First-principles data

Compound, Symmetry, Theory, Result
hcp Mg, P63/mmc, RPBE, conventional cell volume 47.23 Å³; number of atoms in the cell 2; volume per atom 23.62 Å³
HfSnSe₃Te, "Cm, #8", PBE+D3(BJ), unit-cell volume 320.7 Å³; number of formula units Z 2
Ti₂BP, "P6₃/mmc, #194", OFR2, conventional cell volume (Z = 2) 106.8 Å³
CuCrSnSe4, Imma, DFT-r2SCAN, unit cell volume (28 atoms) 618.0 Å³
LuTi2AlGa3, Fmm2, OFR2, cell volume V (28 atoms) 475.0 Å³
platinum zinc germanide (PtZnGe), "F4̄3m, #216", DFT-r2SCAN, unit-cell volume (12 atoms) 207.1 Å³; volume per atom 17.26 Å³
CSi₅, "P3m1, #156", DFT-PBEsol, unit cell volume 99.68 Å³; number of atoms in the cell 6
potassium barium copper antimonide (KBaCu₂Sb₂), "Pnnm, #58", r2SCAN+rVV10, volume of the unit cell 342.8 Å³; number of formula units Z 2; volume per atom 28.57 Å³
In, Im-3m, SevenNet-l3i5 (machine-learned potential), cell volume (2 atoms) 55.67 Å³
intermetallic Au₆Ag₂Zn₃, "C2/m, #12", DFT-PBEsol, cell volume 356.3 Å³; number of atoms in the cell 22
intermetallic RuPt₂, "Cmcm, #63", DFT-r2SCAN, volume of the conventional unit cell 176.9 Å³; number of atoms in the cell 12
Ru₂O₃ (ruthenium(III) oxide), "R3̄c, #167", GFN1-xTB (tight binding), "cell volume (hexagonal axes, Z = 6) 337.2 Å³"
V₂O₅ (vanadium pentoxide), "Cmm2, #35", r2SCAN+rVV10, conventional cell volume (Z = 2) 170.1 Å³; volume per atom 12.15 Å³
intermetallic CaMg₂Bi₂, "P3m1, #156", DFT-r2SCAN, unit cell volume (5 atoms) 152.4 Å³
AgRu, Pmmn, MACE-MPA-0 (machine-learned potential), unit-cell volume 62.35 Å³; number of formula units Z 2; volume per atom 15.59 Å³
GaP (gallium phosphide), "P6̄m2, #187", DFT-PBE, unit cell volume 36.28 Å³; number of atoms in the cell 2; volume per atom 18.14 Å³
InGa3Sb2As2, R3m, DFT-PBEsol, unit-cell volume (hexagonal axes) 647.7 Å³; number of formula units Z 3
NbWO5(OH), P1, DFT-r2SCAN, cell volume V (9 atoms) 113.0 Å³; volume per atom 12.56 Å³
cesium rubidium platinum carbide (CsRbPtC₂), "P3m1, #156", r2SCAN+rVV10, volume of the conventional unit cell (Z = 1) 136.0 Å³
intermetallic CaIr₄Be₂Zn₂, "I4/mmm, #139", DFT-r2SCAN, unit cell volume (18 atoms) 265.1 Å³
lead carbide (Pb₇C), "Amm2, #38", PBE+SOC, unit cell volume (16 atoms) 555.1 Å³; volume per atom 34.69 Å³
titanium tin platinum sulfide (Ti₂SnPtS₈), "P3m1, #156", r2SCAN+rVV10, cell volume (Z = 1) 243.4 Å³
MgZnGe4O10, C2, N12, unit-cell volume 355.9 Å³; number of formula units Z 2
intermetallic AcRuSn₂, "Cmcm, #63", DFT-r2SCAN, volume of the unit cell (16 atoms) 426.7 Å³
ScInSi2O7, Imma, DFT-PBEsol, unit cell volume 412.6 Å³; number of formula units Z 4; volume per atom 9.377 Å³
hexagonal lutetium oxide, -, DFT-r2SCAN, unit cell volume 63.38 Å³; number of atoms in the cell 5
cobalt hafnium oxide (Co₂HfO₆), "P3̄1m, #162", DFT-r2SCAN, volume of the conventional unit cell (9 atoms) 88.65 Å³; volume per atom 9.850 Å³
Zr2Ga, P63/mmc, PET-MAD-S 1.6 (machine-learned potential), volume of the unit cell 119.2 Å³; number of formula units Z 2
Pb7HgI16, C2/m, rev-vdW-DF2, cell volume V (Z = 2) 2004 Å³
δ-YH2, Fm-3m, HISS+SOC, cell volume V 139.4 Å³; number of atoms in the cell 12; volume per atom 11.62 Å³
Mn4AsP3, P-6m2, DFT-r2SCAN, volume of the conventional unit cell 124.3 Å³; number of atoms in the cell 8
copper scandium gallium oxide (Cu₂ScGaO₄), "C2/c, #15", DFT-HSE06, unit cell volume 380.2 Å³; number of formula units Z 4